Formula	Symmetry	Functional	Remark	Result
orthorhombic Ba2Sb2O5	Pnma	r²SCAN	-	magnetic moment per formula unit 0.00 μB
åkermanite-type Ba2CoGe2O7	-	r2SCAN+U	-	total spin moment 0.00 μB/formula unit
rhombohedral CdGaSbTe	R3m	r2SCAN+rVV10	-	net moment 0.00 μB/formula unit
monoclinic CsBi(CO3)2	C2/c	rev-vdW-DF2	-	net moment per formula unit 0.00 μB
cubic La3PbB	Pm-3m	r²SCAN	-	total spin moment 0.00 μB/formula unit
monoclinic TaW2Co2NiB3	P21/c	LDA	-	total magnetic moment 0.00 μB per formula unit
tetragonal NbSe4	P4/mcc	r²SCAN	-	total spin moment per formula unit 0.00 μB
monoclinic Mn(SeO3)2	P21/c	r2SCAN+rVV10	-	total spin moment per formula unit 0.00 μB
Fe9Al2Pt	P-3m1	LDA (VWN)	another spin order may be lower	total spin moment 20.94 μB per formula unit
tetragonal Rb4KF5	I4/m	r²SCAN	-	net moment per formula unit 0.00 μB
tetragonal Hf2Pt2In	P42/mnm	r²SCAN	-	magnetic moment per formula unit 0.00 μB
tetragonal ZnInS2Cl	P-4	HSE06	-	net magnetic moment 0.00 μB per formula unit
tetragonal W2CoPt2Ni	P4mm	WC	another spin order may be lower	net moment 2.04 μB per formula unit
tetragonal AuAlTe2	I-42d	HSE06	-	magnetic moment 0.00 μB per formula unit
rhombohedral NaOsO3	R-3c	PBEsol+SOC	-	total spin moment 0.00 μB/formula unit
trigonal Cu3InO6	P-3m1	r²SCAN	-	net moment 0.00 μB/formula unit
orthorhombic YPtAl	Pnma	r²SCAN	-	magnetic moment 0.00 μB per formula unit
orthorhombic CeLaTe6	Amm2	r²SCAN	another spin order may be lower	magnetic moment 0.82 μB per formula unit
tetragonal CaLaFeO4	P4/nmm	r2SCAN+U	-	magnetic moment 0.00 μB/formula unit
trigonal Ce2CH2	P-3m1	r2SCAN+D4	the magnetic order is undecided	magnetic moment per formula unit 1.83 μB
trigonal NiCuSb2	P-3m1	r²SCAN	-	total magnetic moment 0.00 μB per formula unit
CsBaNpBr6	P-31c	r2SCAN+U	-	magnetic moment 4.00 μB/formula unit
trigonal MnHgSeTe	P3m1	PBEsol	not the ground state	net magnetic moment 4.93 μB per formula unit
orthorhombic Mn3GaC	Cmcm	r²SCAN	-	net magnetic moment per formula unit 8.40 μB
tetragonal LiCaAl3N4	I41/a	r²SCAN	-	net magnetic moment 0.00 μB/formula unit
trigonal HfZr2C	P-31m	r²SCAN	-	total spin moment 0.00 μB per formula unit
Sr5Ca3Si4	Pm	r²SCAN	-	magnetic moment 0.00 μB per formula unit
trigonal KNb6Se8	P-3	r2SCAN+rVV10	-	total spin moment 0.00 μB/formula unit
orthorhombic Zr2Se	Pnnm	r2SCAN+rVV10	-	magnetic moment per formula unit 0.00 μB
trigonal FeCoNi	P3m1	PBE	another spin order may be lower	magnetic moment 4.72 μB per formula unit
tetragonal Ti3Cu4	I4/mmm	PBEsol+SOC	-	net magnetic moment 0.35 μB/formula unit
cubic CaThRh4	F-43m	r²SCAN	-	net moment 0.00 μB per formula unit